Formula & Space group & Method & Shear modulus [GPa] & Young's modulus [GPa] \\
\hline
Zr3Ag4 & No. 139 & DFT-r2SCAN & 48 & 127 \\